formula  space group  theory  result
Y2LuAlO  P4/mmm  r2SCAN meta-GGA  lowest zone-center optical phonon frequency (negative if imaginary) 117.0 1/cm
AgNbF6  R-3  r2SCAN meta-GGA  C15 -4.5 GPa